[LDA] LuTa2Ge2 in I4/mmm: cell volume = 182.9 Å³, number of atoms in the cell = 10
[LDA] Sr₅Nb₄O₁₅ in P3̄c1: cell volume (48 atoms) = 610.1 Å³, volume per atom = 12.71 Å³